DFT results

HSE06, as a correction to r2SCAN predicts that rhombohedral Pb₂TmSbO₆ (011̄2) [R3̄] (remark: 4f levels left out) has a surface electron affinity χ calculated with HSE06 of 1.76 eV and a HSE06 ionization potential of the most stable surface of 5.79 eV.